Computed values

- Hg3SeTe2 (space group #44): r2SCAN+rVV10 DOS(E_F) (with SOC) 0.001 per eV per atom
- Au7Pd4Pt (space group #164): r²SCAN free-carrier plasma energy without interband screening 6.24 eV, lowest volume plasmon energy E_p 23.47 eV, localised surface plasmon Q factor (−ε_1/ε_2) for 633 nm light 0.64, percentage of solar radiation absorbed by an opaque slab 31 %, luminous transmittance of a 10 nm thick film 28 %, spectral width of the hyperbolic regime 0.00 eV
- InNi4Y (space group #216), neutral vacancy on the indium sublattice, 24-atom cell, from the pure elements: r2SCAN+rVV10 formation energy E_f 1.67 eV
- S6TiZr (space group #6), at 600 K: r2SCAN+rVV10 median group velocity v_g of the heat carriers in the most thermally resistive direction 2.1 km s⁻¹, median heat-carrier lifetime in the least thermally conductive direction 23 ps
- I4/mmm TiGa3(101) on P-3m1 SiTe2(10-10), fit 3: r2SCAN+rVV10 interfacial work of separation 1.63 J m⁻², shortest nearest-neighbour distance across the interface 2.40 angstrom, interfacial contact potential 0.0983 eV
- Ge3P4 (space group #215): r²SCAN average LO phonon energy 39 meV
- tetragonal yttrium disilicide (001)/cubic germanium(100) stack: r2SCAN+rVV10 shortest nearest-neighbour distance across the interface 2.45 angstrom, dipole potential step across the interface 0.15 eV
- BaZnGeSe4 (space group Ama2): r2SCAN+rVV10 constant-volume specific heat capacity at 298 K 0.281 kJ/(kg K)